Calculated properties

| crystal | symmetry | theory | result |
|---|---|---|---|
| trigonal CSi5 | P3m1, No. 156 | PET-OMat-S (machine-learned potential) | unit cell volume (Z = 1) 101.1 Å³ |
| hexagonal InScN2 | P-6m2, No. 187 | r2SCAN | unit cell volume 56.28 Å³; number of atoms in the cell 4 |
| monoclinic InBO3 (indium orthoborate) | C2, No. 5 | r2SCAN | unit cell volume 609.6 Å³; number of formula units Z 12 |
| tetragonal AgYOSe | P4/nmm, No. 129 | MACE-MPA-0 (machine-learned potential) | unit cell volume 151.1 Å³; number of atoms in the cell 8 |